DFT results

- CuCdAlS3 [#8]: r2SCAN meta-GGA bulk modulus 76 GPa
- ScZr5Be2B10 [#12]: r2SCAN meta-GGA bulk modulus 211 GPa